Calculations on amorphous Mg40B21Ti21Zr18 with r2SCAN meta-GGA (remark: a learned potential made the glass; the alloy has partly unmixed; not converged) yield a thermopower at 300 K of 1.0 μV/K.